Calculated properties

Calculations on InGaAlAs₃ (space group Cm) with PET-OMat-S (machine-learned potential) yield a volume of the unit cell of 305.9 Å³ and a number of atoms in the cell of 12.

Calculations on Ti3Al (space group I4/mmm) with DFT (r2SCAN) yield a unit-cell volume (8 atoms) of 133.1 Å³.

Calculations on BaNi2SbAs (space group I4mm) with DFT-PBEsol yield a unit cell volume (Z = 2) of 207.7 Å³.

With DFT (LDA), we obtain for TaNbCSe2 (space group C2/m) a volume of the conventional unit cell of 331.6 Å³, a number of formula units Z of 4 and a volume per atom of 16.58 Å³.

Calculations on ZrTiC (space group R3m) with DFT-PBE yield a unit cell volume (hexagonal axes) of 136.5 Å³, a number of atoms in the cell of 9 and a volume per atom of 15.16 Å³.

With PET-OMat-S (machine-learned potential), we obtain for MgGeN2 (space group P3m1) a unit-cell volume (Z = 1) of 49.35 Å³ and a volume per atom of 12.34 Å³.

Calculations on Sr₂Ca₂Al₅ (space group P6₃/mmc) with DFT (r2SCAN) yield a conventional cell volume of 490.1 Å³, a number of atoms in the cell of 18 and a volume per atom of 27.23 Å³.

Calculations on FeSi-type RuSi (space group P213) with DFT (r2SCAN) yield a conventional cell volume (8 atoms) of 104.1 Å³.

With PBE+U, we obtain for Na4NiTeO6 (space group P-1) a unit cell volume (Z = 2) of 286.8 Å³ and a volume per atom of 11.95 Å³.

Calculations on LaThTaO₆ (space group P6̄2c) with DFT (r2SCAN) yield a volume of the conventional unit cell of 787.9 Å³, a number of formula units Z of 6 and a volume per atom of 14.59 Å³.

With r²SCAN+rVV10, we obtain for Pr₃AlN (space group Pm3̄m) a unit cell volume of 127.1 Å³ and a number of formula units Z of 1.

With r²SCAN+rVV10, we obtain for Pd₄GeSi (space group P4mm) a cell volume V of 89.21 Å³, a number of formula units Z of 1 and a volume per atom of 14.87 Å³.

Calculations on HfCoGe₂ (space group P4/nmm) with hybrid DFT (HSE06) yield a conventional cell volume (Z = 2) of 124.8 Å³.

Calculations on TaVFe (space group P4/nbm) with r²SCAN+rVV10 yield a unit-cell volume (Z = 8) of 335.6 Å³.

With DFT (r2SCAN), we obtain for K₃Sc₃ZrS₈ (space group R3̄m) a unit cell volume (hexagonal axes, Z = 3) of 1095 Å³ and a volume per atom of 24.33 Å³.

With r²SCAN+rVV10, we obtain for Mn(NH₃)Te (space group P2₁/m) a conventional cell volume (12 atoms) of 209.5 Å³.